Compound; Symmetry; Theory; Result
CaY2Ag2Al7; R-3m; DFT-r2SCAN; "EFG tensor eigenvalue V_zz for Ca 1.19 ×10²¹ V/m²; asymmetry parameter η of the Ca EFG tensor 0.00; Ca quadrupolar coupling constant C_Q (absolute value) 1.18 MHz; highest nuclear quadrupole resonance frequency of calcium 0.252 MHz; EFG tensor eigenvalue V_zz for Y 2.48 ×10²¹ V/m²; asymmetry parameter η of the Y EFG tensor 0.00"
gallium aluminum telluride GaAl2Te3; No. 12; r2SCAN+rVV10; "EFG tensor eigenvalue V_zz for Ga -7.94 ×10²¹ V/m²; asymmetry parameter η of the Ga EFG tensor 0.10; Ga quadrupolar coupling constant C_Q (absolute value) 32.8 MHz; highest nuclear quadrupole resonance frequency of gallium 16.4 MHz"